DFT results

Task: estimate the WC result for K2MnH5 (P4/mmm) (remark: not the ground state).
Answer: total spin moment per formula unit 0.00 μB

Task: estimate the PBE+U result for Fe$_{4}$MnLiO$_{8}$ (C2/m).
Answer: total spin moment per formula unit 4.00 μB

Q: What does r2SCAN+rVV10 give for PuAgKTe$_{3}$ (Cmcm)?
A: The net moment per formula unit is 0.00 μB.

Q: What does HSEsol give for InPb$_{5}$Cs$_{6}$Br$_{18}$ (P$\bar{1}$)?
A: The total magnetic moment is 0.00 μB/formula unit.